Computed values

Calculations on As4Rb2SiZn3 [C222] with r²SCAN+rVV10 yield a unit cell volume (Z = 2) of 475.8 Å³.
With r²SCAN+U, we obtain for O5RuV [P4/n] a volume of the conventional unit cell (14 atoms) of 163.8 Å³.